formula & symmetry & case & theory & remark & result \\
\hline
K₂InPuO₆ & #225 & - & r2SCAN+U & - & mean K Bader volume 17.3 Å3; mean In Bader volume 11.5 Å3; mean Pu Bader volume 12.8 Å3; mean O Bader volume 14.2 Å3 \\
Cr3Fe & Pm-3n & - & r2SCAN meta-GGA & metallic, and in good metals electrons carry most of the heat & B/G ratio 0.94; longitudinal sound velocity 5.80 km/s; transverse speed of sound 3.84 km/s; average elastic wave velocity v_m 4.21 km/s; θ_D 546 K; minimum phonon thermal conductivity 1.4 W m⁻¹ K⁻¹ \\
Sc₂In₂S & #166 & -1.5% uniaxial strain along [11-20], other dimensions held & GGA-PBEsol & without LO-TO splitting & top zone-centre optical mode 382 cm-1 \\
RhPt₂Cu & #166 & - & r2SCAN meta-GGA & - & ħω_p 6.69 eV; root-mean-square Fermi velocity 4.79 ×10⁵ m/s; ρλ 5.93 ×10⁻¹⁶ Ω m²; min. plasma freq. 4.98 eV; maximum plasma energy ħω_p 7.40 eV; electrical resistivity times electron mean free path (ρ·λ) for transport along the best axis 4.91 ×10⁻¹⁶ Ω m² \\
MgZnTe2 & P3m1 & - & r2SCAN+rVV10 & - & formation energy relative to the convex hull 27 meV per atom; cohesion energy 2.88 eV per atom; theoretical density 4.66 g/cc; formation energy with SOC -0.745 eV per atom \\
alpha-thorium tetrachloride & - & at 300 K & r2SCAN+rVV10 & - & median heat-carrier MFP 40 nm; median v_g (heat carriers) 1.9 km/s; median phonon lifetime (heat-carrying modes) 20 ps \\
Ba₂Gd(CO₃)₂F₃ & #60 & recoil-free γ-ray resonance absorption by gadolinium-155 & r2SCAN meta-GGA & - & gadolinium isomer shift δ_IS (rel. to source in SmPd₃ matrix) 0.60 mm/s; Gd quadrupole interaction eQV_zz 1.39 mm/s; V_zz at the Gd nucleus 3.15 ×10²¹ V/m²; η_Q(Gd) 0.54 \\
thallium uranate & #139 & - & r2SCAN meta-GGA & - & electron effective mass 14.00 m₀ \\